Calculated properties

According to DFT-r2SCAN, thallous arsenate (space group P6₃, no. 173) has a cell volume of 344.2 Å³ and a number of atoms in the cell of 16.
According to r2SCAN+rVV10, LiMn2Br2Cl4 (space group P1) has a cell volume (Z = 1) of 205.6 Å³ and a volume per atom of 22.84 Å³.
According to DFT-PBEsol, BiGaO₃ (space group Pmc2₁, no. 26) has a cell volume of 128.0 Å³, a number of formula units Z of 2 and a volume per atom of 12.80 Å³.
According to DFT-PBE, WZrS₄ (space group P1, no. 1) has a cell volume of 672.4 Å³ and a number of formula units Z of 4.
According to PET-OMat-S (machine-learned potential), SrLaLiSSe₂ (space group Cmcm, no. 63) has a cell volume (24 atoms) of 630.7 Å³.
According to DFT (LDA), InAlO₃ (space group R32, no. 155) has a cell volume (hexagonal axes, 30 atoms) of 311.5 Å³.
At the r2SCAN+rVV10 level, BaYAuSe₃ (space group Pnma, no. 62) shows a cell volume of 647.8 Å³ and a number of atoms in the cell of 24.
According to Stillinger-Weber (force field), 6H-zinc monosulfide (space group P6₃mc, no. 186) has a cell volume (Z = 6) of 236.9 Å³.
At the DFT-r2SCAN level, NaY₄Se₅ (space group Immm, no. 71) shows a cell volume of 483.0 Å³ and a number of atoms in the cell of 20.
At the r2SCAN+rVV10 level, Ga2TaTe5 (space group P21/c) shows a cell volume (64 atoms) of 1981 Å³.
According to DFT-r2SCAN, half-Heusler LiMgSb (space group F-43m, no. 216) has a cell volume of 291.7 Å³ and a number of formula units Z of 4.
According to DFT-PBEsol, YRhH₃ (space group Cmcm, no. 63) has a cell volume of 195.0 Å³, a number of atoms in the cell of 20 and a volume per atom of 9.750 Å³.
According to DFT-PBEsol, Ta₃Pd₂ (space group I4/mmm, no. 139) has a cell volume of 163.8 Å³, a number of formula units Z of 2 and a volume per atom of 16.38 Å³.
According to r2SCAN+rVV10, TlLaI (space group R-3m, no. 166) has a cell volume (hexagonal axes) of 665.8 Å³, a number of formula units Z of 6 and a volume per atom of 36.99 Å³.
At the DFT-r2SCAN level, rock-salt CdTe (space group Fm-3m) shows a cell volume (8 atoms) of 225.6 Å³ and a volume per atom of 28.19 Å³.
According to r2SCANh, tungstia (space group P2₁/c, no. 14) has a cell volume (Z = 4) of 211.7 Å³.
At the r2SCAN+U level, Ni₇Mn₂₃O₄₀ (space group P-1, no. 2) shows a cell volume (70 atoms) of 756.0 Å³ and a volume per atom of 10.80 Å³.
According to DFT-r2SCAN, ScIn₃O₃ (space group R3, no. 146) has a cell volume (hexagonal axes, Z = 33) of 3915 Å³.
At the MACE-MPA-0 (machine-learned potential) level, Hf₂TaNbC₄ (space group C2/m, no. 12) shows a cell volume of 189.2 Å³ and a number of formula units Z of 2.
At the DFT-PBEsol level, CoNiAg₄ (space group P4/mmm, no. 123) shows a cell volume (Z = 1) of 87.51 Å³.
At the DFT-r2SCAN level, ScTa₃B₄ (space group Pmm2, no. 25) shows a cell volume of 93.25 Å³ and a number of atoms in the cell of 8.
According to r2SCAN+rVV10, CuZnPS₄ (space group I-4, no. 82) has a cell volume (Z = 2) of 273.1 Å³.
At the PET-OMAD-S (machine-learned potential) level, K2MoO4 (space group C2/m) shows a cell volume of 503.6 Å³ and a number of atoms in the cell of 28.
According to MACE-MPA-0 (machine-learned potential), Sn₃Se₄ (space group Pbam, no. 55) (remark: doubtful: it relaxed to a cell whose proportions differ from the given one's by over 8%) has a cell volume of 430.2 Å³, a number of formula units Z of 2 and a volume per atom of 30.73 Å³.
At the SevenNet-0 (machine-learned potential) level, Sr2Ni2SnSi3 (space group Cm) shows a cell volume (32 atoms) of 642.3 Å³.
At the r2SCAN+rVV10 level, Ba₂ZnS₃ (space group Pnma, no. 62) shows a cell volume of 634.3 Å³ and a number of formula units Z of 4.
According to DFT-r2SCAN, dipotassium dicarbonate (space group C2, no. 5) has a cell volume (18 atoms) of 267.5 Å³.
According to DFT-r2SCAN, Ra₃ZnO₄ (space group R-3c, no. 167) has a cell volume (hexagonal axes, Z = 6) of 976.3 Å³.
At the DFT-r2SCAN level, V₂TiSiC₄ (space group P3m1, no. 156) shows a cell volume (Z = 1) of 92.12 Å³.
At the HISS level, YbNi₄Cd (space group F-43m, no. 216) shows a cell volume of 338.2 Å³ and a number of atoms in the cell of 24.
According to DFT-r2SCAN, LiPdH₂ (space group I4₁/amd, no. 141) has a cell volume of 131.0 Å³, a number of formula units Z of 4 and a volume per atom of 8.190 Å³.
According to DFT-r2SCAN, dinickel boride (space group I4/mcm, no. 140) has a cell volume of 102.4 Å³ and a number of atoms in the cell of 12.